DFT results

Y[B(OH)4](SO4)·2H2O [P-1, no. 2] by r2SCAN+SOC -> r2SCAN gap with the coupling 6.24 eV
C2H2ClN3 [Pca21, no. 29] by r2SCAN+SOC -> r2SCAN gap with the coupling 5.00 eV
Fr3 H5 Pd1 [P4/mbm, no. 127] by r2SCAN+SOC -> r2SCAN gap with the coupling 2.26 eV
F6 Fr1 Rb5 [C2/m, no. 12] by r2SCAN+SOC -> r2SCAN gap with the coupling 5.86 eV